Simulation summary

1. arsenic selenide (As2Se3) (space group P-3m1): r²SCAN+rVV10 magnetic moment per formula unit 0.00 μB
2. CuNi2Co (space group P2/m): PBE (remark: another spin order may be lower) net magnetic moment 2.75 μB/formula unit